First-principles data

Calculations on Zn2Ag4Mg3 [C2/m] with r2SCAN meta-GGA yield a convex hull distance ΔE_hull of 44 meV per atom, an energy of cohesion of 2.29 eV atom⁻¹, a DOS at the Fermi level of 0.24 per eV per atom, a bare linear specific-heat coefficient γb of 5.13 mJ/(mol K²) and a mass per unit volume of 6.90 g cm⁻³. Calculations on In3Rh [P42/mnm] (P = 8 GPa) with PBEsol+DMFT yield an electronic heat capacity coefficient of 1.776 mJ/(mol K²). Calculations on Nb3Ni4Ge4 [Immm] with r2SCAN meta-GGA yield a convex hull distance ΔE_hull of 77 meV per atom, an energy of cohesion of 5.26 eV atom⁻¹, a DOS at the Fermi level of 0.83 per eV per atom, a bare linear specific-heat coefficient γb of 21.4 mJ/(mol K²) and a mass per unit volume of 8.66 g cm⁻³. With r2SCAN meta-GGA, we obtain for PbCdTe2 [R-3m] an absolute entropy at 298.15 K of 214.24 J/(mol K). With r2SCAN+rVV10, we obtain for SmNaSe2 [R-3m] a vibrational contribution to the entropy at 50 K of 18.8 J/(mol K), a vibrational contribution to the entropy at 100 K of 58.4 J/(mol K), a vibrational contribution to the entropy at 200 K of 117.2 J/(mol K), a vibrational contribution to the entropy at 298 K of 155.2 J/(mol K), a vibrational contribution to the entropy at 600 K of 223.6 J/(mol K) and a vibrational contribution to the entropy at 1000 K of 274.4 J/(mol K). Calculations on Cr2Ti2N3 [I4/mmm] (+6.75% shear deformation between [110] and [001]) with PBEsol+DMFT yield an electronic heat capacity coefficient of 26.467 mJ/(mol K²). Calculations on In4CuK3Se8 [P21] with a learned potential, harmonic, on a structure that the potential relaxed and DFT didn't yield an edge ratio ν_high/ν_low of the lowest-lying vibrational band gap predicted by an ML potential (1 for a gapless spectrum) of 1.05, a zero-point energy from a machine-learned potential of 23.7 meV per atom and a vibrational contribution to the entropy at T = 298 K (ML potential) of 659 J/(mol K). With r2SCAN meta-GGA, we obtain for InNi4Y2Si3 [P-4m2] a convex hull distance ΔE_hull of 64 meV per atom, an energy of cohesion of 5.04 eV atom⁻¹, a DOS at the Fermi level of 0.51 per eV per atom, a bare linear specific-heat coefficient γb of 12.0 mJ/(mol K²) and a mass per unit volume of 6.45 g cm⁻³. With r2SCAN meta-GGA, we obtain for Ba2RhIrGa6 [C2/m] a convex hull distance ΔE_hull of 15 meV per atom, an energy of cohesion of 3.97 eV atom⁻¹, a DOS at the Fermi level of 0.28 per eV per atom, a bare linear specific-heat coefficient γb of 6.6 mJ/(mol K²), a mass per unit volume of 7.41 g cm⁻³ and a formation energy E_f calculated with spin–orbit coupling (SOC) of -0.602 eV atom⁻¹. With r2SCAN meta-GGA, we obtain for NaRbO [P4/nmm] a vibrational contribution to the entropy at 50 K of 13.5 J/(mol K), a vibrational contribution to the entropy at 100 K of 36.0 J/(mol K), a vibrational contribution to the entropy at 200 K of 73.5 J/(mol K), a vibrational contribution to the entropy at 298 K of 100.2 J/(mol K), a vibrational contribution to the entropy at 600 K of 150.3 J/(mol K) and a vibrational contribution to the entropy at 1000 K of 188.1 J/(mol K). Calculations on Sn2AlY2 [Immm] with r2SCAN meta-GGA yield a convex hull distance ΔE_hull of 63 meV per atom, an energy of cohesion of 4.32 eV atom⁻¹, a DOS at the Fermi level of 0.49 per eV per atom, a bare linear specific-heat coefficient γb of 5.80 mJ/(mol K²), a mass per unit volume of 5.78 g cm⁻³ and a formation energy E_f calculated with spin–orbit coupling (SOC) of -0.646 eV atom⁻¹. With r2SCAN+rVV10, we obtain for La4CBi2 [I4/mmm] a convex hull distance ΔE_hull of 36 meV per atom, an energy of cohesion of 5.07 eV atom⁻¹, a DOS at the Fermi level of 0.78 per eV per atom, a bare linear specific-heat coefficient γb of 12.81 mJ/(mol K²), a mass per unit volume of 7.41 g cm⁻³ and a formation energy E_f calculated with spin–orbit coupling (SOC) of -0.805 eV atom⁻¹.